LAK gives HfO₆Pb₂Ru (C2/m, #12) (remark: another spin order may be lower) a magnetic moment per formula unit of 2.0 μB. r²SCAN gives Al₂CuGe₂Mn₃ (P-4m2, #115) a magnetic moment per formula unit of 3.4 μB. r2SCAN+rVV10 gives IrO₄Sn (P2/c, #13) a magnetic moment per formula unit of 0.00 μB. r²SCAN predicts that NTiV (P31m, #157) has a magnetic moment per formula unit of 0.00 μB. r²SCAN gives CuGaMn (Imma, #74) a magnetic moment per formula unit of 0.00 μB. r²SCAN predicts that Zr6Ga2C (P21/c) (remark: the magnetic order is undecided) has a magnetic moment per formula unit of 1.12 μB. r2SCAN+rVV10 gives MnO₃Pb₂ (Immm, #71) (remark: not the ground state) a magnetic moment per formula unit of 3.56 μB. r²SCAN gives O₁₂Sr₂Tl₂U₃ (R-3m, #166) a magnetic moment per formula unit of 0.00 μB.